Computed values

## rhombohedral Zr-V-Al compound Zr₂VAl₃ in R-3m
r2SCAN results
unit cell volume (hexagonal axes): 318.8 Å³
number of atoms in the cell: 18
volume per atom: 17.71 Å³

## monoclinic Cu₂SO₅ in C2/m
PBEsol results
volume of the conventional unit cell (Z = 4): 382.0 Å³

## orthorhombic MoSTe in Pmmn
HSE06+D3 results
volume of the conventional unit cell: 257.6 Å³
number of atoms in the cell: 12

## rhombohedral CdMg₄SeTe₄ in R-3m
r2SCAN results
unit cell volume (hexagonal axes): 766.4 Å³
number of atoms in the cell: 30
volume per atom: 25.55 Å³

## trigonal SnPt₂SSe₅ in P3m1
rev-vdW-DF2 results
unit cell volume: 197.9 Å³
number of formula units Z: 1

## tetragonal Cr-Mo-Au compound Cr₂MoAu₁₂ in I4/m
PET-OMat-S (machine-learned potential) results
unit-cell volume (30 atoms): 518.5 Å³

## cubic lanthanum oxide (La₄O) in Pm-3m
r²SCAN+rVV10 results
unit cell volume: 138.5 Å³
number of formula units Z: 1
volume per atom: 27.70 Å³

## CsCl-type LiAu
r2SCAN results
cell volume: 29.60 Å³
number of atoms in the cell: 2